Task: estimate the r²SCAN result for Sc₂RuGa₃ (space group P6₃/mmc).
Answer: magnetisation μ0M 0.057 T and P(EF) 23 %

Task: estimate the r²SCAN result for CoPd (space group R3̄m).
Answer: magnetisation μ0M 1.00 T and P(EF) -76 %
In the lab, CoPd (phase not stated) shows a saturation moment per atom of 1.16 μB.

Task: estimate the r2SCAN+U result for Mn3Ti3Te2O16 (space group Cm).
Answer: magnetisation μ0M 0.20 T

Task: estimate the r²SCAN result for LaY3Co2 (space group C2/m).
Answer: magnetisation μ0M 0.051 T and P(EF) 23 %

Q: What does r²SCAN give for Fe₄NiPt (space group Pmmm)?
A: The magnetisation μ0M is 2.02 T and the P(EF) is -56 %.

Q: What does r2SCAN+U give for PbFeIn₂O₆ (space group R3)?
A: The magnetisation μ0M is 0.37 T and the P(EF) is -77 %.

Q: What does r²SCAN give for Ni3RhPd (space group P-1)?
A: The magnetisation μ0M is 0.72 T and the P(EF) is -75 %.

Q: What does r²SCAN give for Co2NiRh (space group Pmma)?
A: The magnetisation μ0M is 1.39 T and the P(EF) is -69 %.

Q: What does r²SCAN give for Rb₄Ba₆Ni₅Ir₅O₃₀ (space group R3̄m) (remark: the magnetic order is undecided)?
A: The magnetisation μ0M is 0.24 T and the unsigned degree of spin polarisation at EF is 15 %.

Task: estimate the r2SCAN+rVV10 result for TlAm2Cl6 (space group P-31m).
Answer: magnetisation μ0M 0.51 T and P(EF) 100 %

Task: estimate the r2SCAN+U result for BaMoF6 (space group P-1).
Answer: magnetisation μ0M 0.20 T

Q: What does r2SCAN+rVV10 give for Rb₂NpBr₄Cl₂ (space group C2/m)?
A: The magnetisation μ0M is 0.12 T.

Q: What does r2SCAN+U give for KCrF₆ (space group R3̄)?
A: The magnetisation μ0M is 0.11 T.

Q: What does r2SCAN+U+rVV10 give for CsYMnI₆ (space group P312)?
A: The magnetisation μ0M is 0.14 T.

Q: What does r2SCAN+U give for K2NaPuF6 (space group P21/c)?
A: The magnetisation μ0M is 0.34 T.

Q: What does r2SCAN+U give for KVO2Cl (space group P21/m)?
A: The magnetisation μ0M is 0.11 T.

Q: What does r²SCAN give for Ba₄LaZr₃O₁₂ (space group Im3̄m)?
A: The magnetisation μ0M is 0.037 T and the P(EF) is -92 %.

Q: What does r²SCAN give for Y₂Mn₃Si₅ (space group Cm)?
A: The magnetisation μ0M is 0.003 T and the P(EF) is -8 %.

Task: estimate the r²SCAN result for NbV₂Co₉ (space group P4/mmm).
Answer: magnetisation μ0M 0.48 T and P(EF) -91 %

Q: What does r2SCAN+rVV10 give for BaEuI₂F₂ (space group P4mm)?
A: The magnetisation μ0M is 0.51 T.

Task: estimate the r²SCAN result for SrCo₄As₁₂ (space group Im3̄).
Answer: magnetisation μ0M 0.080 T and P(EF) 100 %

Q: What does r²SCAN give for Ni9InGa2 (space group P4/mmm)?
A: The magnetisation μ0M is 0.23 T and the P(EF) is -62 %.

Task: estimate the r²SCAN result for Np2AsN2 (space group P-3m1).
Answer: magnetisation μ0M 0.67 T and P(EF) 100 %

Q: What does r²SCAN give for Ca3ScMg4 (space group P4/mmm)?
A: The magnetisation μ0M is 0.013 T and the P(EF) is -4 %.